monoclinic potassium tetrafluoroscandate (C2/m); r²SCAN; energy above the hull (EAH): 11 meV atom⁻¹; energy of cohesion: 5.29 eV/atom; density: 2.65 g/cc
Fr3NpF6 (C2/m); r²SCAN; energy above the hull (EAH): 9 meV atom⁻¹; density: 6.37 g/cc; formation energy per atom including spin-orbit coupling: -3.311 eV/atom